Calculated properties

Within r2SCAN+rVV10, K₃O(NO₂) (#25) is found to have a mass per unit volume of 2.21 g/cm³, a decomposition energy (negative if stable) of 73 meV per atom and a crystal binding energy relative to isolated atoms of 3.38 eV atom⁻¹.
RhPd₃Be₄ (#229) was studied in r²SCAN, where its mass per unit volume equals 8.72 g/cm³, its crystal binding energy relative to isolated atoms equals 4.77 eV atom⁻¹ and its total density of states (TDOS) at EF equals 0.132 per eV per atom.
Within r2SCAN+rVV10, GeSiAs₂Se₂ (#52) is found to have a formation enthalpy of -0.26 eV atom⁻¹.
Nb₂VN₃ (#187) was studied in GGA-PBEsol, where its lattice constant a equals 2.873 Å, its unit-cell parameter c equals 8.340 Å, its mass per unit volume equals 7.763 g/cm³ and its average distance from each atom to its closest neighbor equals 2.148 Å.
A neutral arsenic vacancy defect (Vac_As) in Ga₂AlN₂As (#156) (24-atom supercell) was studied in GGA-PBEsol, where its mean radial shift ⟨Δr⟩ of the defect's first neighbours (negative if inward) equals -0.337 Å and its greatest distance moved by any host atom equals 0.403 Å.
α-Ti (P63/mmc) (-2.4% biaxial strain in the (0001) plane) was studied in r²SCAN, where its product of resistivity and electron mean free path in the ab plane equals 14.04 10⁻¹⁶ Ω m², its ρ0 × λ (∥ c) equals 10.28 10⁻¹⁶ Ω m², its energy difference ΔE with respect to the unstrained lattice equals 13.82 meV per atom and its mean biaxial stress (tension positive) equals -5.548 GPa.
GdTa4C5 (C2/m) was studied in r²SCAN, where its total magnetic moment per atom equals 0.00 μ_B/atom.
Within RPBE, BaPbOS (R3m) (+2% uniaxial strain along [0001]) is found to have a computed bandgap of 2.06 eV.